Calculated properties

rubidium thallium lead bromide RbTl₂PbBr₅ in #71 by r2SCAN+rVV10 -> nearest neighbours (Pb–Br) 2.84 Å, nearest neighbours (Tl–Br) 3.15 Å, nearest neighbours (Rb–Br) 3.93 Å
As1 Ir2 La2 O2 P1 in #99 by r2SCAN -> nearest neighbours (Ir–P) 2.35 Å, nearest neighbours (La–O) 2.36 Å, nearest neighbours (Ir–As) 2.49 Å
Y-Mg-Rh compound YMgRh₂ in #123 by r2SCAN -> nearest neighbours (Mg–Rh) 2.83 Å, nearest neighbours (Y–Rh) 2.83 Å
As1 La1 Se1 Zn1 in #166 by r2SCAN+rVV10 -> nearest neighbours (Zn–As) 2.56 Å, nearest neighbours (La–Se) 2.86 Å
Ti-Ta-Mo-Mn compound TiTaMoMn in #216 by r2SCAN -> nearest neighbours (Ta–Mn) 2.72 Å, nearest neighbours (Ta–Mo) 2.72 Å, nearest neighbours (Ti–Mo) 2.72 Å
barium copper antimonide BaCu₂Sb₄ in #70 by r2SCAN+rVV10 -> nearest neighbours (Cu–Sb) 2.54 Å, nearest neighbours (Ba–Sb) 3.66 Å
Ca-Y-Al compound Ca₃YAl₈ in #156 by r2SCAN -> nearest neighbours (Al–Al) 2.75 Å, nearest neighbours (Ca–Al) 3.25 Å, nearest neighbours (Y–Al) 3.25 Å
La-Zn-Bi compound La₄Zn₃Bi₈ in #121 by r2SCAN+rVV10 -> nearest neighbours (Zn–Bi) 2.82 Å, nearest neighbours (Bi–Bi) 3.25 Å, nearest neighbours (La–Bi) 3.39 Å
Sc-Co-Zn compound Sc₁₂Co₆Zn in #204 by r2SCAN -> nearest neighbours (Co–Co) 2.15 Å, nearest neighbours (Sc–Co) 2.48 Å, nearest neighbours (Sc–Zn) 3.15 Å
Ti3Au2Zn4 in C2/m by r2SCAN -> nearest neighbours (Zn–Zn) 2.44 Å, nearest neighbours (Au–Zn) 2.55 Å, nearest neighbours (Ti–Zn) 2.82 Å, nearest neighbours (Ti–Ti) 2.86 Å
calcium chromium fluoride CaCr₂F₁₀ in #5 by r2SCAN+U -> nearest neighbours (Cr–F) 1.73 Å, nearest neighbours (Ca–F) 2.23 Å
Pt5Si in C2/m by r2SCAN -> nearest neighbours (Pt–Si) 2.38 Å, nearest neighbours (Pt–Pt) 2.72 Å